- Rb3TaBr2F6 (C2/m): DFT-r2SCAN conventional cell volume 692.2 Å³, number of atoms in the cell 24
- SnPbSi6 (R3m): MACE-MPA-0 (machine-learned potential) conventional cell volume (hexagonal axes) 582.9 Å³, number of atoms in the cell 24
- LiAg3 (Pm-3m): rSCAN unit-cell volume (4 atoms) 65.97 Å³, volume per atom 16.49 Å³
- Ba3La6CoRu2 (P-31m): DFT-HSE06 volume of the conventional unit cell (12 atoms) 465.7 Å³, volume per atom 38.81 Å³